Simulation summary

HSE run on KRhTe2 (space group C2/m) finished: volume of the unit cell (Z = 2) = 223.8 Å³
r²SCAN run on Sr7Au5 (space group C2/m) finished: unit-cell volume = 839.8 Å³, number of atoms in the cell = 24, volume per atom = 34.99 Å³
DFT-LDA run on CsLuSe₂ (space group #164) finished: unit cell volume (Z = 1) = 116.8 Å³
rVV10 run on NiAsS₄ (space group #12) finished: unit-cell volume = 225.5 Å³, number of formula units Z = 2
PET-OMat-S (machine-learned potential) run on Pb₂STe (space group #123) finished: unit-cell volume = 126.2 Å³, number of formula units Z = 1
r²SCAN run on lithium tellurite (space group #2) finished: cell volume = 166.4 Å³, number of atoms in the cell = 12
r²SCAN run on Li2PtH6 (space group Fm-3m) finished: unit cell volume (36 atoms) = 299.5 Å³
r²SCAN run on YBiTe₃ (space group #166) finished: unit-cell volume (hexagonal axes, Z = 6) = 1092 Å³, volume per atom = 36.40 Å³
r²SCAN run on Mg₄Zn₃ (space group #191) finished: cell volume V = 128.1 Å³, number of formula units Z = 1, volume per atom = 18.30 Å³
GGA-PBEsol run on HfZr₂NbO₈ (space group #115) finished: unit cell volume (Z = 1) = 129.8 Å³, volume per atom = 10.81 Å³
r²SCAN run on KYCu2P2 (space group P-3m1) finished: unit-cell volume = 120.4 Å³, number of formula units Z = 1, volume per atom = 20.07 Å³
HSE run on K₂TlGaSe₆ (space group #8) finished: unit cell volume = 613.3 Å³, number of atoms in the cell = 20